Computed values

At the DFT-PBE level, ordered PdSi0.25Ge0.75 (I4mm) shows a unit-cell volume of 251.7 Å³ and a number of atoms in the cell of 16.

At the DFT-PBE level, TmCuSi (P6_3/mmc) shows a cell volume V (Z = 2) of 107.9 Å³ and a volume per atom of 17.99 Å³.

According to PET-MAD-S 1.6 (machine-learned potential), RbCl2 (P-1) has a unit cell volume (Z = 2) of 215.2 Å³ and a volume per atom of 35.86 Å³.

According to DFT (r2SCAN), Y2ScInN4 (Pmmm) has a unit-cell volume of 107.7 Å³, a number of formula units Z of 1 and a volume per atom of 13.46 Å³.

At the DFT-PBEsol level, HfTa2C3 (Immm) shows a unit cell volume (12 atoms) of 135.8 Å³.

According to PET-MAD-S 1.6 (machine-learned potential), Nb4CN2 (I-4m2) has a volume of the unit cell (Z = 2) of 171.5 Å³.

According to r2SCAN+D3(BJ), C4HAs5 (P2_1/c) has a volume of the unit cell (Z = 4) of 647.7 Å³.

At the r2SCAN+rVV10 level, potassium hexafluoroplatinate (K2PtF6) (P4_2/m) shows a unit cell volume of 306.0 Å³ and a number of atoms in the cell of 18.

At the r2SCAN+rVV10 level, K2S (Fm-3m) shows a volume of the conventional unit cell (12 atoms) of 398.4 Å³.

According to PET-MAD-S 1.6 (machine-learned potential), cubic perovskite cesium strontium trifluoride has a volume of the unit cell of 108.1 Å³, a number of formula units Z of 1 and a volume per atom of 21.61 Å³.

At the DFT (r2SCAN) level, Sr2EuMoO6 (P2_1/c) shows a volume of the conventional unit cell of 287.2 Å³ and a number of formula units Z of 2.

At the r2SCAN+rVV10 level, dry ice (carbon dioxide) shows a unit cell volume (12 atoms) of 161.0 Å³.

According to DFT (r2SCAN), SnGe (P63mc) has a unit cell volume of 115.1 Å³ and a number of formula units Z of 2.

At the DFT (LDA) level, β-InSe (P63/mmc) shows a cell volume of 223.5 Å³ and a number of formula units Z of 4.

At the PET-OMat-S (machine-learned potential) level, NaAuS2 (Pmmm) shows a cell volume of 93.92 Å³ and a number of formula units Z of 1.

At the DFT-PBEsol level, PtCu (Pmmn) shows a unit cell volume of 54.03 Å³, a number of atoms in the cell of 4 and a volume per atom of 13.51 Å³.

At the r2SCANh level, Ga12Al3BP16 (I-43m) shows a conventional cell volume (64 atoms) of 1254 Å³.

According to DFT-PBE, LuMn4P12 (Im-3) has a volume of the unit cell (Z = 2) of 493.7 Å³.

According to rVV10, GeSb4STe6 (P-3m1) has a cell volume V (Z = 1) of 382.1 Å³ and a volume per atom of 31.84 Å³.

According to revPBE, NbW3O8 (C222) has a unit cell volume of 274.3 Å³ and a number of formula units Z of 2.

At the DFT (r2SCAN) level, SrZrCu2Zn2 (P-3m1) shows a cell volume of 119.0 Å³, a number of formula units Z of 1 and a volume per atom of 19.83 Å³.

According to DFT (r2SCAN), KLiZnS2 (I-4m2) has a unit cell volume of 205.7 Å³, a number of atoms in the cell of 10 and a volume per atom of 20.57 Å³.

At the DFT (r2SCAN) level, BaFe2PAs (I4mm) shows a cell volume V (Z = 2) of 185.9 Å³.

According to r2SCAN+rVV10, AgSeO3 (C2/m) has a unit cell volume of 310.4 Å³ and a number of atoms in the cell of 20.